DFT results

r2SCAN+U predicts that YCoTeO$_6$ (P-31c) has a Frohlich constant for electrons of 5.50, a polaron binding energy for electrons of 359 meV, a Fröhlich α (holes) of 5.95 and an effective LO phonon energy ħω_LO of 60 meV.
r2SCAN+rVV10 and r2SCAN predicts that zinc phosphorus trisulfide (C2/m) has a Frohlich constant for electrons of 1.14, a polaron binding energy for electrons of 31 meV, a m*$_{pol}$ (electron) of 0.40 m_e, a Fröhlich α (holes) of 1.71, a hole-polaron binding energy E$_b$ of 47 meV and a polaronic hole mass of 1.0 m_e.
r2SCAN+rVV10 and r2SCAN predicts that CaBi2Se4 (R-3m) has a Frohlich constant for electrons of 0.824, a polaron binding energy for electrons of 16 meV, a m*$_{pol}$ (electron) of 0.25 m_e, a Fröhlich α (holes) of 1.17, a hole-polaron binding energy E$_b$ of 23 meV and a polaronic hole mass of 0.57 m_e.
DFT (r2SCAN) gives LaMoO4F (C2/m) a Frohlich constant for electrons of 4.64, a polaron binding energy for electrons of 250 meV, a m*$_{pol}$ (electron) of 5.2 m_e, a Fröhlich α (holes) of 13.2 and an effective LO phonon energy ħω_LO of 50 meV.
DFT (r2SCAN) gives Ag$_3$MoO$_3$F$_3$ (R3) a Frohlich constant for electrons of 4.52, a polaron binding energy for electrons of 135 meV, a Fröhlich α (holes) of 8.83 and an effective LO phonon energy ħω_LO of 29 meV.
r2SCAN+rVV10 and r2SCAN predicts that Bi$_3$O$_2$S$_3$ (I4/mmm) has a Frohlich constant for electrons of 0.926, a polaron binding energy for electrons of 30 meV and an effective LO phonon energy ħω_LO of 33 meV.
DFT (r2SCAN) gives NaNbO3 (R3c) a Frohlich constant for electrons of 2.87, a polaron binding energy for electrons of 247 meV, a m*$_{pol}$ (electron) of 2.9 m_e and an effective LO phonon energy ħω_LO of 83 meV.
DFT (r2SCAN) predicts that LiSrBO$_3$ (P2$_1$/c) has a Frohlich constant for electrons of 2.85, a polaron binding energy for electrons of 174 meV, a m*$_{pol}$ (electron) of 1.0 m_e, a Fröhlich α (holes) of 7.63 and an effective LO phonon energy ħω_LO of 59 meV.
DFT (r2SCAN) predicts that KZn(CO3)F (No. 188) has a Frohlich constant for electrons of 3.42, a polaron binding energy for electrons of 174 meV, a m*$_{pol}$ (electron) of 1.2 m_e, a Fröhlich α (holes) of 9.23 and an effective LO phonon energy ħω_LO of 49 meV.
r2SCAN+rVV10 and r2SCAN gives ZnSnSbP (Cc) a Frohlich constant for electrons of 0.044, a polaron binding energy for electrons of 1.4 meV, a m*$_{pol}$ (electron) of 0.054 m_e, a Fröhlich α (holes) of 0.100, a hole-polaron binding energy E$_b$ of 3.2 meV and an effective LO phonon energy ħω_LO of 32 meV.
DFT (r2SCAN) gives Li$_5$GaS$_4$ (lithium gallium sulfide) (P2$_1$/m) a Frohlich constant for electrons of 2.10, a polaron binding energy for electrons of 96 meV, a m*$_{pol}$ (electron) of 0.83 m_e, a Fröhlich α (holes) of 2.94, a hole-polaron binding energy E$_b$ of 136 meV and an effective LO phonon energy ħω_LO of 45 meV.
r2SCAN+rVV10 and r2SCAN predicts that K$_2$GeSe$_3$ (P-1) has a Frohlich constant for electrons of 3.23, a polaron binding energy for electrons of 67 meV, a m*$_{pol}$ (electron) of 2.6 m_e, a Fröhlich α (holes) of 4.08, a hole-polaron binding energy E$_b$ of 88 meV and a polaronic hole mass of 6.8 m_e.
r2SCAN+rVV10 and r2SCAN predicts that Zn$_3$(AsO$_4$)$_2$·8H$_2$O (C2/m) has a Frohlich constant for electrons of 1.99, a polaron binding energy for electrons of 149 meV, a m*$_{pol}$ (electron) of 0.64 m_e, a Fröhlich α (holes) of 9.07 and an effective LO phonon energy ħω_LO of 73 meV.
DFT (r2SCAN) predicts that Ca$_4$Ta$_6$O$_{19}$ (calcium tantalum oxide) (I23) has a Frohlich constant for electrons of 2.55, a polaron binding energy for electrons of 187 meV, a m*$_{pol}$ (electron) of 1.1 m_e, a Fröhlich α (holes) of 4.33, a hole-polaron binding energy E$_b$ of 326 meV and a polaronic hole mass of 5.5 m_e.
DFT (r2SCAN) gives Na3SrB5O10 (P-1) a Frohlich constant for electrons of 3.94, a polaron binding energy for electrons of 193 meV, a m*$_{pol}$ (electron) of 1.4 m_e, a Fröhlich α (holes) of 14.4 and an effective LO phonon energy ħω_LO of 46 meV.
r2SCAN+rVV10 and r2SCAN predicts that HfP$_2$S$_6$ (R3) has a Frohlich constant for electrons of 1.19, a polaron binding energy for electrons of 47 meV and an effective LO phonon energy ħω_LO of 39 meV.